First-principles data

DFT-HSE06 gives NaYI4 (P2/m) a theoretical bandgap energy of 3.24 eV.

DFT-HSE06 predicts that KU2(PO4)3 (R-3c) has a theoretical bandgap energy of 3.31 eV.

HISS gives NbTa2C2 (R-3m) a theoretical bandgap energy of 0.00 eV.

DFT-HSE06 gives the (11-20) surface of Nb2CN (P63/mmc) (7.8 Å film) a theoretical bandgap energy of 0.00 eV.

SCAN+rVV10 predicts that InSnAs (I4mm, no. 107) has a theoretical bandgap energy of 0.00 eV.

DFT-HSE06 predicts that ordered Cu$_2$CaSi$_{0.5}$Ge$_{0.5}$S$_4$ (Amm2, no. 38) has a theoretical bandgap energy of 2.63 eV.

DFT (LDA) predicts that CsNa$_2$Sb (R$\bar{3}$m, no. 166) (remark: doubtful: it relaxed to a cell whose proportions differ from the given one's by over 8%) has a theoretical bandgap energy of 0.48 eV.

DFT-HSE06 gives tetragonal PbTiO$_3$ (+1.5% [110]/[001] shear strain) a theoretical bandgap energy of 3.21 eV.